RbNaAgP (space group P21/m) | r2SCAN+rVV10 shifted to the HSE06 gap | computed absorption onset relative to the band gap: 0.32 eV | lowest photon energy with direct absorption coefficient α_dir ≥ 10 μm⁻¹: 2.00 eV | photovoltaic efficiency limit of a 0.5 μm film from direct optical transitions: 20.4 %
NiAu4Ag (space group P4/mmm), +1.5% shear strain between [100] and [001] | r2SCAN (remark: without LO-TO splitting) | highest-frequency Γ mode without LO–TO splitting: 211 cm^-1
SrAu₁₀Zn₂ (space group P1̄, No. 2), neutral Zn interstitial, 26-atom cell, from the pure elements | r2SCAN | E_form: 0.61 eV
NaRhTe₂ (space group R3̄m, No. 166) | HSE06 (remark: doubtful) | conduction-band effective mass: 0.37 m₀
ZrAl₈C₇ (space group R3̄m, No. 166) | r2SCAN | V/N: 11.7 Å^3/atom
hexagonal boron nitride, substitutional Ni on the B site | HSE06 | ε(+1/0) − Ev: 0.61 eV | Ec − ε(+1/0): 4.91 eV | ε(0/−1) − Ev: 2.45 eV | Ec − ε(0/−1): 3.06 eV | ε(−1/−2) − Ev: 5.43 eV | Ec − ε(−1/−2): 0.09 eV
Hf₄GaC₂Te (space group P6̄m2, No. 187) | r2SCAN | Hf 5d electron count per atom (filled states): 3.0 | Ga 4s electron count per atom (filled states): 1.2 | centroid of the occupied Ga 4s PDOS (EF = 0): -5.95 eV | Ga 4p electron count per atom (filled states): 2.2 | centroid of the occupied Ga 4p PDOS (EF = 0): -2.09 eV | C 2p electron count per atom (filled states): 3.3
Sc₃Co₈Zn (space group R3m, No. 160) | r2SCAN | mean Bader charge on scandium atoms: 1.50 e | mean Bader charge on cobalt atoms: -0.56 e | mean Bader charge on zinc atoms: 0.01 e
Na₃Sr₂EuBiP₂ (space group Amm2, No. 38) | r2SCAN+rVV10 | electric field gradient (EFG) Vzz at strontium nuclei: 6.27 ×10²¹ V/m² | electric field gradient asymmetry η at the strontium nucleus: 0.10 | magnitude of the Sr quadrupole coupling constant: 46.2 MHz | position of the highest-frequency peak in the strontium NQR spectrum: 7.70 MHz | electric field gradient (EFG) Vzz at europium nuclei: 14.0 ×10²¹ V/m² | electric field gradient asymmetry η at the europium nucleus: 0.09
ZnGeMoO6 (space group Pbcn) | HSE06 | V/N: 10.3 Å^3/atom
CrP₄O₁₂ (space group P2₁, No. 4) | r2SCAN+U | closest P–O contact distance: 1.45 angstrom | closest Cr–O contact distance: 1.85 angstrom
Rb2K3NpO6 (space group C2/m) | r2SCAN with spin–orbit coupling | SOC-induced valence-band spin splitting: 0.00 meV | valence-band spin-splitting strength αv: 0.00 eV Å | conduction-band spin splitting Δc: 0.00 meV | conduction-band spin-splitting coefficient α: 0.00 eV Å